First-principles data

Ta3Pb (space group P4/mmm, tetragonal) by HISS => mean atomic volume 19.0 Å³ per atom
MnNi12Ga3 (space group P4/mmm, tetragonal) by r2SCAN => mean atomic volume 11.1 Å³ per atom
ordered Mg0.75Cd0.25B4 (space group Pm, monoclinic) by r²SCAN+rVV10 => mean atomic volume 9.1 Å³ per atom
Bi2Ge2O7 (space group Fd-3m, cubic), +1.2% uniaxial strain along [001] by HSE06 => mean atomic volume 11.9 Å³ per atom